First-principles data

Crystal & Symmetry & System & Functional & Remark & Result \\
\hline
LiTbP4O12 (lithium terbium tetraphosphate) & C2/c & - & r²SCAN & - & elastic stiffness C11 134 GPa; elastic stiffness C12 13.1 GPa; elastic stiffness C13 38.9 GPa; elastic stiffness C22 140 GPa; elastic stiffness C23 36.2 GPa; elastic stiffness C33 114 GPa \\
SrV2O6 (strontium metavanadate) & C2/m & La replacing Sr & r2SCAN with HSE06 band edges & The perfect crystal gains by a distortion that a defect or a carrier set off in another calculation, so it is probably unstable at 0 K, and these numbers are for the undistorted form & charge-state transition level (+1/0) referenced to the VBM 2.96 eV; charge-state transition level (+1/0) under the CBM 1.03 eV \\
CdRh2La2 & P4/mbm & - & r²SCAN & - & unscreened plasma frequency 2.66 eV; root-mean-square Fermi velocity 3.07 ×10⁵ m/s; product of resistivity and mean free path 23.8 ×10⁻¹⁶ Ω m²; ωp,min 2.42 eV; largest principal plasma frequency 3.08 eV; resistivity–mean free path product along the best axis 18.2 ×10⁻¹⁶ Ω m² \\
BiRh3S6 & R-3 & - & r2SCAN+rVV10 & - & density 5.68 g/cc; energy above the lowest-energy combination of other phases 85 meV atom⁻¹; cohesive energy per atom 4.36 eV/atom \\
Cs4Tc6Se13 & C2/c & - & HSE & - & calculated Eg 1.58 eV \\
Ti5CaO11 & Pnma & - & r2SCAN shifted to the HSE06 gap & - & direct absorption edge (α = 1 μm⁻¹) 4.59 eV; calculated offset of the absorption onset above the band gap 0.42 eV; direct absorption edge (α = 10 μm⁻¹) 4.81 eV; α at 589 nm (direct transitions only) 0.00 per μm; ideal solar conversion efficiency of a 0.5 micron thick PV cell without phonon-assisted absorption 0.0 % \\
C13H11Cl2N & P-1 & - & r2SCAN+rVV10 & - & per-atom electron population of the occupied Cl(3p) states 5.1; centre of gravity of the occupied Cl 3p states with respect to the top of the valence band -3.17 eV \\
MnMgBaTe3 & Cmcm & - & r2SCAN + SOC & - & magnetocrystalline anisotropy energy per unit volume 0.10 MJ/m³; E_MCA 0.12 meV per magnetic atom \\
GaCo2SrN & Cmcm & - & r²SCAN & - & 4d-projected local density of states at the Fermi level per eV per strontium atom 0.21; 3d-projected local density of states at the Fermi level per eV per cobalt atom 1.02; 4s-projected local density of states at the Fermi level per eV per gallium atom 0.027; 4p-projected local density of states at the Fermi level per eV per gallium atom 0.28; 2p-projected local density of states at the Fermi level per eV per nitrogen atom 0.19 \\
BaNa4Cl6 & Cmcm & evaluated at temperature T = 300 K & r2SCAN+rVV10 & - & cubic anharmonic force as a percentage of the harmonic force at classical thermal displacements 27; four-phonon share of heat-carrying phonon scattering in per cent 18; wave-like tunneling share of κL in percent 29 \\
Tl2CuVCl6 & P-3m1 & - & r2SCAN+U+rVV10 & - & site-resolved magnetic moment (Cu) -0.09 μ_B; site-resolved magnetic moment (V) 1.80 μ_B \\
SnTi4N2 & Cmcm & - & r²SCAN & - & heat of formation -1.25 eV/atom \\